{"compound": "Be2 Hg4 Se1 Te5", "space_group": "No. 8", "method": "HSE06 hybrid DFT", "theoretical band-gap energy [eV]": 0.92}
{"compound": "Bi1 Eu1 Fr1", "space_group": "No. 129", "method": "HSE06 hybrid DFT", "theoretical band-gap energy [eV]": 0.99}
{"compound": "LaCuTeSe", "space_group": "P3m1", "method": "DD-RSH-CAM with spin-orbit coupling", "theoretical band-gap energy [eV]": 1.72}
{"compound": "Al6 Sr1", "space_group": "No. 123", "system": "lattice parameters set to SrGa6 values", "method": "r2SCAN meta-GGA", "theoretical band-gap energy [eV]": 0.00}
{"compound": "Al2(AsO4)(OH)3", "space_group": "C2/m", "method": "HSE06 hybrid DFT", "theoretical band-gap energy [eV]": 6.36}
{"compound": "Mn1 O4 Ti1", "space_group": "No. 109", "method": "HSE06 hybrid DFT", "theoretical band-gap energy [eV]": 2.18}
{"compound": "Ti6CoSn2", "space_group": "P-62m", "method": "r2SCAN meta-GGA", "theoretical band-gap energy [eV]": 0.00}
{"compound": "La2 Mg1", "space_group": "No. 63", "method": "HSEsol", "theoretical band-gap energy [eV]": 0.00}
{"compound": "ordered Rb2Se0.5Te0.5", "space_group": "No. 123", "system": "lattice parameters set to K4SeTe values", "method": "evGW@r2SCAN", "theoretical band-gap energy [eV]": 4.22}
{"compound": "Ga2 La1 Nd1 O6", "space_group": "No. 11", "method": "HSE06 hybrid DFT", "remark": "4f levels left out", "theoretical band-gap energy [eV]": 5.49}
{"compound": "orthorhombic CaPbO3", "method": "HSE06 hybrid DFT", "theoretical band-gap energy [eV]": 1.76}
{"compound": "Mg3 S1 Te2", "space_group": "No. 44", "method": "GW (G0W0@HSE06)", "theoretical band-gap energy [eV]": 3.68}